{"compound": "In4PAs2Sb", "space_group": "R3m", "method": "GGA-PBEsol", "lowest optical phonon at the zone centre (negative if imaginary) [cm⁻¹]": 29.29}